Sr-Pd-Bi compound Sr₃Pd₃Bi₄ (I-43d); r²SCAN+rVV10 (remark: metallic, and in good metals electrons carry most of the heat); bulk over shear modulus: 6.15; longitudinal sound speed: 2.81 km/s; transverse sound speed: 1.03 km/s; mean sound speed: 1.17 km/s; Debye temperature: 115 K; minimum lattice thermal conductivity: 0.30 W/(m K)
K₃B₆O₁₀Br (R3m); r2SCAN; bulk over shear modulus: 1.56; longitudinal sound speed: 6.34 km/s; transverse sound speed: 3.73 km/s; mean sound speed: 4.13 km/s; Debye temperature: 522 K; minimum lattice thermal conductivity: 1.4 W/(m K)
ScGaF6 (Fm-3m); r2SCAN; bulk over shear modulus: 2.17; longitudinal sound speed: 7.49 km/s; transverse sound speed: 4.00 km/s; mean sound speed: 4.47 km/s; Debye temperature: 543 K; minimum lattice thermal conductivity: 1.4 W/(m K)
cadmium zinc telluride (CdZn₃Te₄) (P-43m); r²SCAN+rVV10; bulk over shear modulus: 2.35; longitudinal sound speed: 3.68 km/s; transverse sound speed: 1.92 km/s; mean sound speed: 2.14 km/s; Debye temperature: 206 K; minimum lattice thermal conductivity: 0.44 W/(m K)
MoTeSe (P-6m2); r²SCAN+rVV10; bulk over shear modulus: 1.38; longitudinal sound speed: 3.48 km/s; transverse sound speed: 2.11 km/s; mean sound speed: 2.34 km/s; Debye temperature: 244 K; minimum lattice thermal conductivity: 0.53 W/(m K)
strontium nickel phosphide (Sr₂NiP₂) (C2/m); r2SCAN (remark: metallic, and in good metals electrons carry most of the heat); bulk over shear modulus: 1.57; longitudinal sound speed: 5.23 km/s; transverse sound speed: 3.07 km/s; mean sound speed: 3.40 km/s; Debye temperature: 359 K; minimum lattice thermal conductivity: 0.80 W/(m K)
wurtzite AlSb; r²SCAN+rVV10; bulk over shear modulus: 1.82; longitudinal sound speed: 4.84 km/s; transverse sound speed: 2.73 km/s; mean sound speed: 3.03 km/s; Debye temperature: 293 K; minimum lattice thermal conductivity: 0.60 W/(m K) [measured: AlSb (F-43m): longitudinal speed of sound 4.91 km/s, transverse speed of sound 2.84 km/s; AlSb (zincblende, F-43m): Debye temperature 292 K (300 K)]